{"compound": "CaTiSb2", "space_group": "#160", "method": "HSE12", "density of states within about 0.2 eV of the Fermi level [states/eV per atom]": 0.236, "mean Fermi velocity [10⁵ m/s]": 4.855}
{"compound": "La3Sc2Ge3", "space_group": "#193", "method": "r2SCAN", "magnetisation [T]": 0.15, "spin polarisation at Fermi level [%]": 51}
{"compound": "Pd6ZnSb2", "space_group": "P-62m", "method": "r2SCAN", "shear modulus [GPa]": 29.1, "Young's modulus [GPa]": 81.7, "Poisson ratio": 0.40, "density [g/cm³]": 10.6, "hydrostatic bulk modulus [GPa]": 125, "universal anisotropy index": 5.9}
{"compound": "W3Mo", "space_group": "P4/mmm", "method": "r2SCAN", "density of states within about 0.2 eV of the Fermi level [states/eV per atom]": 0.463, "mean Fermi velocity [10⁵ m/s]": 6.462, "shear modulus (Hill average) [GPa]": 150.8, "Young's modulus (Hill average) [GPa]": 389.0, "elastic constant C11 [GPa]": 503.9, "elastic constant C12 [GPa]": 226.7}
{"compound": "Mn3Fe2RhAs3", "space_group": "#38", "method": "r2SCAN", "states at the Fermi level [per eV per atom]": 0.38}
{"compound": "Fd-3m Si(110) on R-3c AlF3(10-14)", "method": "r2SCAN+rVV10", "work of separation [J/m²]": 0.909, "shortest distance across [Å]": 1.73, "interface dipole [eV]": -2.20}
{"compound": "trigonal Ag2F (01-11)/cubic Fe (110) junction", "method": "r2SCAN+rVV10", "work of separation [J/m²]": 2.51, "shortest distance across [Å]": 2.17, "contact potential [eV]": -0.25}
{"compound": "La2Au2Sn", "space_group": "#71", "method": "r2SCAN", "mean Bader charge (La) [e]": 1.49, "mean Bader charge (Au) [e]": -1.21, "mean Bader charge (Sn) [e]": -0.54}
{"compound": "CuCoO3", "space_group": "R-3", "method": "r2SCAN+U", "energy above hull [meV/atom]": 86, "density [g/cm³]": 6.29}
{"compound": "ordered Sn0.5Ge0.125Si0.375", "space_group": "#160", "method": "HSE06", "remark": "doubtful", "calculated smallest direct gap [eV]": 0.339}
{"compound": "CaVF5", "space_group": "#15", "method": "r2SCAN+U", "shear modulus [GPa]": 33.0, "Young's modulus [GPa]": 87.3, "Poisson ratio": 0.32, "density [g/cm³]": 3.04, "hydrostatic bulk modulus [GPa]": 80.8, "universal anisotropy index": 4.9}
{"compound": "Cu2InTe2S", "space_group": "Cc", "method": "r2SCAN+rVV10", "field gradient Vzz (In) [×10²¹ V/m²]": -3.87, "field gradient's asymmetry (In)": 0.60, "quadrupole coupling size (In) [MHz]": 72.2, "highest NQR line (In) [MHz]": 11.7, "field gradient Vzz (S) [×10²¹ V/m²]": 4.99, "field gradient's asymmetry (S)": 0.13}
{"compound": "Ag2CdGeS4", "space_group": "#31", "system": "temperature: 600, bands: hse06, carriers: electrons, doping: 19", "method": "r2SCAN's bands fitted to HSE06's (with spin-orbit coupling)", "band gap of the bands used, in HSE06 with spin-orbit coupling [eV]": 1.77}
{"compound": "Pd3Pt3Al2", "space_group": "Pmmm", "method": "r2SCAN", "mean Bader basin volume (Pd) [Å³]": 15.8, "mean Bader basin volume (Pt) [Å³]": 19.1, "mean Bader basin volume (Al) [Å³]": 6.0}
{"compound": "YbSbI6", "space_group": "C2", "method": "r2SCAN+rVV10", "states at Fermi level with spin-orbit coupling [per eV per atom]": 1.05}
{"compound": "ordered FeSe0.5S1.5", "space_group": "#6", "system": "600 K", "method": "r2SCAN", "lattice thermal conductivity within one 100 nm grain (a) [W/(m K)]": 8.2, "lattice thermal conductivity within one 100 nm grain (b) [W/(m K)]": 14, "lattice thermal conductivity within one 100 nm grain (c) [W/(m K)]": 7.9}
{"compound": "NaTiO2", "space_group": "C2/m", "method": "r2SCAN+U", "largest spin moment within a sphere [μB]": 0.69}
{"compound": "ScAgZn2", "space_group": "#225", "method": "r2SCAN", "remark": "metallic, and in good metals electrons carry most of the heat", "electronic thermal conductivity by Wiedemann Franz at 300 K [W/(m K)]": 33, "bulk over shear modulus": 2.32, "longitudinal sound speed [km/s]": 4.58, "transverse sound speed [km/s]": 2.40, "mean sound speed [km/s]": 2.68, "Debye temperature [K]": 314, "minimum lattice thermal conductivity [W/(m K)]": 0.81}
{"compound": "Ag2TeI4", "space_group": "#87", "system": "(100) plane strained biaxially by +1.6%", "method": "HSE06", "lowest optical phonon at the zone centre (negative if imaginary) [cm⁻¹]": 29.85}
{"compound": "Cs2Na(CO3)2", "space_group": "R-3m", "method": "r2SCAN", "energy of formation [eV/atom]": -1.71}
{"compound": "antiperovskite La3AlN", "space_group": "#221", "system": "neutral vacancy on the nitrogen sublattice, μ_N at the N-rich limit", "method": "r2SCAN+rVV10", "unrelaxed formation energy [eV]": 4.36}
{"compound": "Zr2TiGa", "space_group": "#123", "method": "r2SCAN", "mean interband ε2 from 800 to 2500 nm": 40}
{"compound": "W2MoSe2S4", "space_group": "#187", "system": "vacancy on the molybdenum sublattice, at the defect's most favorable μ limit", "method": "r2SCAN+rVV10 with HSE06 band edges", "formation energy with Fermi level at valence band top (charge +1) [eV]": 4.01, "formation energy with Fermi level at valence band top (charge 0) [eV]": 3.48, "formation energy with Fermi level at valence band top (charge -1) [eV]": 4.29}
{"compound": "MnFeCo2Ga4", "space_group": "#12", "method": "r2SCAN", "plasma frequency [eV]": 2.59, "rms Fermi velocity [×10⁵ m/s]": 3.33, "resistivity times mean free path [×10⁻¹⁶ Ω m²]": 26.1, "lowest plasma frequency [eV]": 2.09, "highest plasma frequency [eV]": 3.13, "resistivity times mean free path along best axis [×10⁻¹⁶ Ω m²]": 17.9}
{"compound": "Al5As3S3", "space_group": "Pmm2", "method": "r2SCAN", "mean phonon frequency (Al) [cm-1]": 313, "mean phonon frequency (As) [cm-1]": 181, "mean phonon frequency (S) [cm-1]": 243}
{"compound": "Ag2ZnCl5", "space_group": "#15", "method": "r2SCAN+rVV10", "electrons per atom (filled shells, Ag 4d)": 9.7, "band centre from the Fermi level (filled shells, Ag 4d) [eV]": -2.57, "electrons per atom (filled shells, Zn 3d)": 10, "band centre from the Fermi level (filled shells, Zn 3d) [eV]": -5.88, "electrons per atom (filled shells, Cl 3p)": 5.6, "band centre from the Fermi level (filled shells, Cl 3p) [eV]": -2.54}
{"compound": "MgZn5S4Se2", "space_group": "#156", "system": "at a pressure of 2 GPa", "method": "HSE06", "volume [Å³/atom]": 20.9}
{"compound": "Fe5Rh3", "space_group": "Cmmm", "method": "r2SCAN", "absorption of a small sphere in water (400 to 700 nm) [μm²/μm³]": 11, "absorption of a small sphere in water (700 to 1350 nm) [μm²/μm³]": 4.9}
{"compound": "Ni2SiO4", "space_group": "#62", "method": "r2SCAN+U", "net moment [μB/atom]": 0.00}
{"compound": "Co3PtNi2", "system": "(100) film, about 11 Å thick (on the ordered crystal's own axes), with Fe for the outermost Ni", "method": "PBEsol", "mean distance to the nearest neighbour [Å]": 2.410, "height between the outermost atoms [Å]": 9.848, "distance from a replaced site to the nearest atom of the rest of the film [Å]": 2.342}
{"compound": "CaMg6In6", "space_group": "#71", "method": "r2SCAN", "mean Bader charge (Ca) [e]": 1.38, "mean Bader charge (Mg) [e]": 1.41, "mean Bader charge (In) [e]": -1.64}
{"compound": "Ca2CuPt3", "space_group": "#166", "method": "r2SCAN", "energy of formation [eV/atom]": -0.89}